Calculated properties

crystal	symmetry	system	theory	remark	result
LiNbO3-type ZnGeO3	R3c	at 600 K	DFT (r2SCAN)	-	lattice thermal conductivity 5.1 W/(m K); isotopically pure lattice thermal conductivity 5.1 W/(m K); lattice thermal conductivity in 100 nm grains 3.9 W/(m K); lattice thermal diffusivity 1.3 mm²/s; isochoric heat capacity 4.02 MJ/(m³ K); heat capacity weighted anharmonic linewidth percent of frequency 5.0
NaTiSi2O6	P-1	at 300 K	r2SCAN+U	-	lattice thermal conductivity (a) 8.1 W/(m K); lattice thermal conductivity (b) 4.8 W/(m K); lattice thermal conductivity (c) 4.7 W/(m K)
beta-Nb2C	-	temperature: 600 K	DFT (r2SCAN)	metallic, and in good metals electrons carry most of the heat; by r2SCAN, their part is 20 W/(m K) at 300 K; the lattice part leaves out scattering by electrons, so may be too high	lattice thermal conductivity 20 W/(m K); isotopically pure lattice thermal conductivity 21 W/(m K); lattice thermal conductivity in 100 nm grains 13 W/(m K); lattice thermal diffusivity 7.4 mm²/s; isochoric heat capacity 2.75 MJ/(m³ K); heat capacity weighted anharmonic linewidth percent of frequency 0.31
TeSe	P1	at 600 K	r2SCAN+rVV10	-	lattice thermal conductivity 0.82 W/(m K); isotopically pure lattice thermal conductivity 0.82 W/(m K); lattice thermal conductivity in 100 nm grains 0.70 W/(m K); lattice thermal diffusivity 0.60 mm²/s; isochoric heat capacity 1.36 MJ/(m³ K); heat capacity weighted anharmonic linewidth percent of frequency 6.4
Cu4SiP8	I41/a	temperature: 300 K	DFT (r2SCAN)	-	lattice thermal conductivity (a) 0.91 W/(m K); lattice thermal conductivity (b) 0.91 W/(m K); lattice thermal conductivity (c) 1.6 W/(m K)
NiIrSbO6	P42nm	at 300 K	r2SCAN+U	-	lattice thermal conductivity (a) 28 W/(m K); lattice thermal conductivity (b) 28 W/(m K); lattice thermal conductivity (c) 36 W/(m K)
NaY3SiS7	P63	temperature: 300 K	DFT (r2SCAN)	-	lattice thermal conductivity (a) 1.8 W/(m K); lattice thermal conductivity (b) 1.8 W/(m K); lattice thermal conductivity (c) 2.4 W/(m K)
vanadium oxide (V2O3)	P-1	temperature: 600 K	r2SCAN+U	-	lattice thermal conductivity 6.9 W/(m K); isotopically pure lattice thermal conductivity 6.9 W/(m K); lattice thermal conductivity in 100 nm grains 5.4 W/(m K); lattice thermal diffusivity 1.9 mm²/s; isochoric heat capacity 3.68 MJ/(m³ K); heat capacity weighted anharmonic linewidth percent of frequency 2.9
beta-Na2CuP2O7	-	temperature: 300 K	DFT (r2SCAN)	-	lattice thermal conductivity (a) 1.6 W/(m K); lattice thermal conductivity (b) 1.4 W/(m K); lattice thermal conductivity (c) 1.9 W/(m K)
La-Au-Sn compound LaAuSn	F-43m	temperature: 300 K	DFT (r2SCAN)	-	lattice thermal conductivity 2.4 W/(m K); isotopically pure lattice thermal conductivity 2.4 W/(m K); lattice thermal conductivity in 100 nm grains 1.4 W/(m K); lattice thermal diffusivity 1.7 mm²/s; isochoric heat capacity 1.44 MJ/(m³ K); heat capacity weighted anharmonic linewidth percent of frequency 2.4
ordered BaSe0.25S0.75	Cmmm	temperature: 600 K	r2SCAN+rVV10	-	lattice thermal conductivity (a) 2.5 W/(m K); lattice thermal conductivity (b) 2.3 W/(m K); lattice thermal conductivity (c) 2.8 W/(m K)
Mg2FeAsO6	R3	at 300 K	r2SCAN+U	-	lattice thermal conductivity 12 W/(m K); isotopically pure lattice thermal conductivity 12 W/(m K); lattice thermal conductivity in 100 nm grains 7.5 W/(m K); lattice thermal diffusivity 4.0 mm²/s; isochoric heat capacity 3.06 MJ/(m³ K); heat capacity weighted anharmonic linewidth percent of frequency 1.3